Simulation summary

compound	symmetry	system	functional	result	observed
ScIr6P4	P-6	(10-10) surface	PET-MAD (on structures that it relaxed, not DFT)	dissociative adsorption barrier of gas-phase CO (MLIP, on MLIP-relaxed structures) 0.59 eV; ΔE‡(CO* dissociation, MLIP//MLIP) 2.90 eV	-
NaGaOSe	P63/m	-	the Bethe-Salpeter equation (on r²SCAN's bands)	BSE-calculated electron–hole binding energy of the lowest-lying spin-singlet exciton 0.581 eV; E(first bright exciton) − E(S_1) 0.000 meV; offset above S_1 of the lowest singlet exciton that is not optically dark 0.000 meV; first bright exciton's total oscillator strength 2.96 per nm³; oscillator strength of the first bright exciton along its strongest polarization direction 8.9 per nm³; ΔE_ST 111.1 meV	-
NiVO4	C2/c	element: Li	r²SCAN+U	avg. E_bind of interstitial Li 4.63 eV per atom; V_avg for Li intercalation 4.63 V; volumetric swelling on lithium uptake 9.4 %; inserted Li per f.u. 1; E_hull of the Li-filled phase (that phase excluded from the hull) 16 meV per atom	-
berndtite (SnS2)	P-3m1	biaxial ε_∥ = -1%, (0001) plane	PBE+D3	effective mass of electrons 0.42 m_0	-
B1 ScP	-	substitutional Y on the Sc site, 1/16 substitution	hybrid DFT (HSE06)	calculated occupied-unoccupied gap 0.000 eV	-
Sc3PbC	Pm-3m	-	DFT (PBEsol)	cell parameter a 4.510 Å; calculated density 6.411 g/cm3; average nearest-neighbor distance 2.442 Å	a = 4.528 Å (cubic antiperovskite)
InAlN2	R3m	biaxial ε_∥ = +1.6%, (0001) plane	DFT (PBE)	effective mass of electrons 0.13 m_0	-
TiTe	P4/nmm	-	r²SCAN+rVV10	magnetic moment 0.00 Bohr magnetons per atom	-